Calculated properties

formula & space group & method & ΔHf [eV atom⁻¹] \\
\hline
palladium hydride (PdH) & Fm-3m & PBE+D3 & -0.1 \\